First-principles data

LaY3Sc4O12 in No. 6 was studied in r²SCAN, where its nearest-neighbour bond length d(Sc–O) equals 2.07 Å, its nearest-neighbour bond length d(Y–O) equals 2.22 Å and its nearest-neighbour bond length d(La–O) equals 2.35 Å.
Y2Zn2InAl in Cm was studied in r²SCAN, where its Al quadrupolar coupling constant CQ (absolute value) equals 8.67 MHz and its highest ν_NQR(Al) equals 2.60 MHz.
SrCu(SO4)2 in No. 2 (at 300 K) was studied in r²SCAN, where its median free path of the heat carriers equals 5.6 nm, its median group velocity vg of the heat carriers equals 2.5 km/s and its median heat-carrier lifetime equals 2.1 ps.
Within r²SCAN, Ti3NbIn2 in P-3m1 is found to have a resistivity–mean free path product along the worst axis of 20.9 ×10⁻¹⁶ Ω m².